Simulation summary

formula & space group & method & result \\
\hline
GdPt2Ge2 & I4/mmm & r2SCAN & cell volume V 186.8 Å³; number of formula units Z 2; volume per atom 18.68 Å³ \\
Be1 Se1 Te2 Zn2 & Imm2 & HSE06 & cell volume (12 atoms) 295.1 Å³; volume per atom 24.59 Å³ \\
AsP3 & R3 & r2SCAN+D4 & conventional cell volume (hexagonal axes) 243.0 Å³; number of formula units Z 3 \\
Ag2 Al2 S2 Se1 Te1 & P1 & rMS-RPBEl & unit cell volume 197.6 Å³; number of formula units Z 1; volume per atom 24.69 Å³ \\
Hg3 Se3 Sn1 Te1 & P4mm & rev-vdW-DF2 & unit cell volume 206.8 Å³; number of formula units Z 1; volume per atom 25.85 Å³ \\
In1 Pd1 Y1 & P$\bar{6}$2m & PET-MAD-S 1.6 (machine-learned potential) & unit cell volume 196.0 Å³; number of atoms in the cell 9; volume per atom 21.78 Å³ \\
Bi2 O7 Sr2 & C2/m & PBEsol & volume of the unit cell (22 atoms) 425.7 Å³ \\
Ba1 Cu2 Nb2 O7 & I4/mmm & LDA & cell volume 297.0 Å³; number of atoms in the cell 24; volume per atom 12.38 Å³ \\
Al1 Li1 Mg1 Ru1 & F$\bar{4}$3m & r2SCAN & volume of the unit cell (Z = 4) 231.0 Å³ \\
Al8NAs4Sb3 & P3m1 & PBEsol & conventional cell volume 375.8 Å³; number of formula units Z 1 \\
ordered Sb$_2$Se$_{0.5}$Te$_{2.5}$ & C2/m & PET-OMat-S (machine-learned potential) & volume of the unit cell (20 atoms) 687.7 Å³ \\
Au3 Mn2 Nb3 Ti3 Zr1 & Cmm2 & PET-OMat-S (machine-learned potential) & cell volume V 411.6 Å³; number of atoms in the cell 24; volume per atom 17.15 Å³ \\
Ag4 Bi1 Li2 Rb6 Sb3 & Cm & HSE06 & volume of the unit cell (Z = 2) 1159 Å³ \\
As2 Ga2 Rb3 & Immm & LDA & volume of the unit cell 420.1 Å³; number of atoms in the cell 14 \\
Mo2Ga5 & P4/mbm & r2SCAN & volume of the conventional unit cell (14 atoms) 221.9 Å³ \\
Cu2C3S3 & P-1 & r2SCAN & volume of the conventional unit cell (16 atoms) 235.7 Å³ \\
Hf1 Mn1 S3 Tl1 & Cmcm & r2SCAN & conventional cell volume (Z = 4) 528.5 Å³ \\
chalcopyrite ZnGeP$_2$ & - & MACE-MPA-0 (machine-learned potential) & unit cell volume (16 atoms) 329.2 Å³ \\
Fe1 Mn5 Ni4 & P4/m & PBEsol & unit cell volume (Z = 1) 116.4 Å³; volume per atom 11.64 Å³ \\
K2CaMgF6 & Fm-3m & r2SCAN & unit-cell volume 587.0 Å³; number of formula units Z 4; volume per atom 14.67 Å³ \\
Ga4AsSb3 & P-43m & PBEsol & volume of the unit cell 216.2 Å³; number of formula units Z 1 \\
TiMo5 & Cmmm & EAM (force field) & conventional cell volume (Z = 2) 190.5 Å³; volume per atom 15.88 Å³ \\
Hf2 O1 & Pnnm & PBEsol & unit-cell volume (6 atoms) 89.68 Å³ \\
Cu2 Mg1 Se4 Si1 & I$\bar{4}$2m & r2SCAN & cell volume 350.6 Å³; number of formula units Z 2 \\